Cd₂Ni₃Cu₃ (Pmmm) by MACE-MPA-0 (machine-learned potential) → unit cell volume (8 atoms) 108.3 Å³
Rh₆MnLi₄P₆ (Im3̄m) by DFT-r2SCAN → unit cell volume 465.5 Å³, number of atoms in the cell 34
V₄Mn₂O₁₃ (Fmmm) by PBE+U → unit cell volume (76 atoms) 1013 Å³
BaSnO2 (P4/nmm) by rev-vdW-DF2 → unit cell volume (Z = 2) 158.0 Å³
SnGe₂ (I4₁/amd) by PET-MAD-S 1.6 (machine-learned potential) → unit cell volume 324.3 Å³, number of atoms in the cell 12
Ti3SnO (Pm-3m) by r²SCAN+rVV10 → unit cell volume (5 atoms) 73.85 Å³, volume per atom 14.77 Å³
HfSc₃As₄ (Cmmm) by DFT-r2SCAN → unit cell volume (16 atoms) 323.4 Å³
AlGaS₃ (C2/m) by DFT-PBEsol → unit cell volume 382.8 Å³, number of formula units Z 4, volume per atom 19.14 Å³
Zn₃Ba₃N₄ (P1̄) by DFT-r2SCAN → unit cell volume 416.2 Å³, number of atoms in the cell 20, volume per atom 20.81 Å³
SrCN₂ (I4/mcm) by DFT-r2SCAN → unit cell volume (16 atoms) 223.4 Å³
RuGe4 (P3121) by BEEF-vdW → unit cell volume 272.1 Å³, number of atoms in the cell 15
Ta₂AsP (Imm2) by PET-OMat-S (machine-learned potential) → unit cell volume 133.9 Å³, number of formula units Z 2